Simulation summary

At the DFT (r2SCAN) level, Ga₄As₃N [P-43m] shows a formation energy per atom of -0.28 eV per atom.

According to r2SCAN+U, Mn(SO₄)Cl [C2/c] has a max. atomic-sphere spin moment ms of 3.42 Bohr magnetons and a min E(other magnetic orders) − min E(altermagnetic orders) of -8.4 meV per magnetic atom.